DFT results

## Zn2Cd2S3Se in P3m1, no. 156
PBEsol results
unit cell volume: 182.1 Å³
number of formula units Z: 1